HSE run on amorphous lanthanum-aluminum-oxygen (20 at.% La, 20 at.% Al and 60 at.% O), phosphorus replacing aluminum (P_Al), averaged over sites (remark: this method failed its lab check; a learned potential made the glass; only 2 of 6 sites gave a value) finished: effective on-site correlation energy U at charge +1 = -2.46 eV, effective on-site correlation energy U at charge 0 = 2.60 eV
r²SCAN run on (001) Zn3Pt2MgLa2 surface (space group Cm, no. 8), terminated by Mg over LaPt finished: WF = 3.12 eV